Computed values

Q: What does r2SCAN give for Ti<sub>2</sub>Co<sub>3</sub>Ga (R-3m)?
A: The density of states within about 0.2 eV of the Fermi level is 0.909 states/eV per atom.

Task: estimate the OFR2 result for CuS (C2/m).
Answer: density of states within about 0.2 eV of the Fermi level 0.371 states/eV per atom and mean Fermi velocity 4.783 10⁵ m/s

Task: estimate the HSE06 result for LaNi<sub>3</sub>Ag<sub>2</sub> (Cmmm) (on the lattice of LaNi3Cu2).
Answer: density of states within about 0.2 eV of the Fermi level 0.335 states/eV per atom

Task: estimate the r2SCAN result for TiNiPtCu (Pmmm) (at 6 GPa).
Answer: density of states within about 0.2 eV of the Fermi level 0.973 states/eV per atom and mean Fermi velocity 2.270 10⁵ m/s

Q: What does LAK give for NbIrGa5 (P4/mmm) (on the lattice of ZrIrGa5)?
A: The density of states within about 0.2 eV of the Fermi level is 0.453 states/eV per atom.

Task: estimate the r2SCAN result for RbZrBr<sub>3</sub> (P6<sub>3</sub>/mmc).
Answer: density of states within about 0.2 eV of the Fermi level 0.492 states/eV per atom

Q: What does HSE06 give for MnFe2Si (Fm-3m) (-0.75% uniaxial strain along [001])?
A: The density of states within about 0.2 eV of the Fermi level is 0.388 states/eV per atom, the spin polarisation near the Fermi level is -40.22 % and the largest spin moment on one atom is 3.991 μB.

Task: estimate the PBEsol result for Pt<sub>3</sub>Ni<sub>3</sub>Ge<sub>4</sub> (Cm).
Answer: density of states within about 0.2 eV of the Fermi level 0.428 states/eV per atom